compound, space group, method, result
Cl6NaRb2Sb, #225, r2SCAN, unit-cell volume 1210 Å³; number of formula units Z 4; volume per atom 30.24 Å³
AlClO, #59, rev-vdW-DF2, unit-cell volume 89.55 Å³; number of formula units Z 2